{"formula": "kusachiite (copper bismuth oxide)", "case": "(001) face, slab: large", "xc": "RPBE", "remark": "relaxed again to a volume 9% larger than its try's", "adsorption energy of OH by RPBE [eV]": 0.93}
{"formula": "Ho2IrGe", "sg": "Amm2", "case": "(001) surface, slab: large", "xc": "RPBE", "adsorption energy of OH by RPBE [eV]": -1.40, "adsorption energy of OOH by RPBE [eV]": 1.99, "adsorption energy of OH less that of OOH by RPBE [eV]": -3.387}